Computed values

compound	symmetry	method	remark	result
In4SnSb2Se	I-42m	vdW-DF-C09	-	unit cell volume (Z = 2) 549.8 Å³
Hg3BeSeTe3	Pmm2	r2SCAN-L	-	conventional cell volume 247.6 Å³; number of atoms in the cell 8
lead tin selenide PbSnSe₂	Pmm2, #25	LAK	doubtful: it relaxed to a cell whose proportions differ from the given one's by over 8%	volume of the unit cell (Z = 1) 126.9 Å³
V₃Mn₄Al intermetallic	Im-3m, #229	r2SCAN+rVV10	-	volume of the conventional unit cell (16 atoms) 213.3 Å³
K2Br3	R-3c	PBE	doubtful: it relaxed to a cell whose proportions differ from the given one's by over 8%	unit cell volume (hexagonal axes, 30 atoms) 1223 Å³
rutile VO₂	P4₂/mnm, #136	SevenNet-0 (machine-learned potential)	doubtful: it relaxed to a cell whose proportions differ from the given one's by over 8%	cell volume 61.88 Å³; number of atoms in the cell 6
Cs₂PbF₂Br₄	C2/m, #12	vdW-DF-cx	-	cell volume 582.0 Å³; number of atoms in the cell 18
HfSSe	P3m1, #156	r2SCAN+D3(BJ)	-	cell volume V (Z = 3) 213.8 Å³
Ni₃SbSn₂	P6/mmm, #191	SevenNet-l3i5 (machine-learned potential)	-	cell volume V 107.4 Å³; number of atoms in the cell 6
MgNi2Sn	Fm-3m	r2SCAN	-	unit cell volume 228.0 Å³; number of atoms in the cell 16
strontium gallium phosphide SrGa₂P₂	P6₃/mmc, #194	optB88-vdW	-	unit-cell volume (Z = 2) 232.1 Å³
indium tin antimonide InSn₄Sb	P3m1, #156	PBEsol	-	unit cell volume 1869 Å³; number of formula units Z 9
zirconium indium boride Zr₅In₂B₈	P-6m2, #187	PBEsol	-	unit-cell volume 189.6 Å³; number of atoms in the cell 15; volume per atom 12.64 Å³
barium copper oxide BaCu₂O₂	I4₁/amd, #141	AM05	-	unit-cell volume 324.3 Å³; number of atoms in the cell 20
Ir₂Rh₃NiPt intermetallic	P-1, #2	HISS	-	volume of the unit cell (14 atoms) 187.0 Å³; volume per atom 13.35 Å³
Au₇Ag₃Sn₂Bi₃ intermetallic	P3m1, #156	PET-OMat-S (machine-learned potential)	-	unit cell volume 354.8 Å³; number of formula units Z 1; volume per atom 23.65 Å³